Calculated properties

## ZrPd12In3 (P4/mmm, No. 123)
r2SCAN results
distance to the convex hull: 17 meV/atom
E_coh: 4.47 eV per atom
density of states at the Fermi energy: 0.56 per eV per atom
band-structure Sommerfeld coefficient γ_band: 21.3 mJ/(mol K²)
density: 11.11 g/cm³

## Ti3Ni2IrAl3 (P-62m)
r2SCAN results
distance to the convex hull: 97 meV/atom
E_coh: 5.23 eV per atom
density of states at the Fermi energy: 0.39 per eV per atom
band-structure Sommerfeld coefficient γ_band: 8.37 mJ/(mol K²)
density: 6.88 g/cm³
spin-orbit-corrected formation energy per atom: -0.640 eV per atom

## La7Fe2Bi3 (Cmmm, No. 65)
r2SCAN+rVV10 results
distance to the convex hull: 157 meV/atom
E_coh: 4.47 eV per atom
density of states at the Fermi energy: 0.50 per eV per atom
band-structure Sommerfeld coefficient γ_band: 14.0 mJ/(mol K²)
density: 8.08 g/cm³
spin-orbit-corrected formation energy per atom: -0.523 eV per atom

## Sr2NbO4 (I4/mmm, No. 139)
r2SCAN results
distance to the convex hull: 28 meV/atom
E_coh: 6.10 eV per atom
density of states at the Fermi energy: 0.24 per eV per atom
band-structure Sommerfeld coefficient γ_band: 3.92 mJ/(mol K²)
density: 5.40 g/cm³

## Sc9In3N2 (P-3m1, No. 164)
r2SCAN results
vib. entropy (50 K): 28 J/(mol K)
vib. entropy (100 K): 118 J/(mol K)
vib. entropy (200 K): 284 J/(mol K)
vib. entropy (298 K): 405 J/(mol K)
vib. entropy (600 K): 636 J/(mol K)
vib. entropy (1000 K): 811 J/(mol K)

## TiCo4Ga (F-43m, No. 216)
PBEsol+DMFT results
linear specific heat coefficient γ: 31.614 mJ/(mol K²)

## V3GaN (Cmcm, No. 63)
r2SCAN results
vib. entropy (50 K): 5.5 J/(mol K)
vib. entropy (100 K): 25.5 J/(mol K)
vib. entropy (200 K): 72.5 J/(mol K)
vib. entropy (298 K): 110.5 J/(mol K)
vib. entropy (600 K): 188.5 J/(mol K)
vib. entropy (1000 K): 250.5 J/(mol K)

## TiZrSn2Bi2 (P4mm, No. 99)
PBEsol+DMFT results
linear specific heat coefficient γ: 8.436 mJ/(mol K²)